Simulation summary

At the DFT-r2SCAN level, La5Ir3Al2 (space group I213) shows a d ln μ/d ln V of the magnetic moment μ of 1.92 and a bulk modulus B of 74.1 GPa. At the DFT-r2SCAN level, TiFe6Si6 (space group P6/mmm) shows a d ln μ/d ln V of the magnetic moment μ of 1.20 and a bulk modulus B of 168 GPa. At the DFT-r2SCAN level, LaCo2GeN (space group Cmcm) shows a d ln μ/d ln V of the magnetic moment μ of 1.68 and a bulk modulus B of 127 GPa. According to DFT-r2SCAN, C15 TiCo2 (space group Fd-3m) has a d ln μ/d ln V of the magnetic moment μ of 1.70 and a bulk modulus B of 180 GPa. According to DFT-r2SCAN, YMgGe (space group Pnma) has a d ln μ/d ln V of the magnetic moment μ of -0.21 and a bulk modulus B of 70.5 GPa. At the DFT-r2SCAN level, MnPd4Bi (space group C2/m) shows a d ln μ/d ln V of the magnetic moment μ of 0.29 and a bulk modulus B of 135 GPa. At the r2SCAN+U level, MgW4O12 (space group P-42m) shows a d ln μ/d ln V of the magnetic moment μ of 0.94 and a bulk modulus B of 172 GPa. According to DFT-r2SCAN, HfNbMn4 (space group F-43m) has a d ln μ/d ln V of the magnetic moment μ of 1.71 and a bulk modulus B of 85.8 GPa.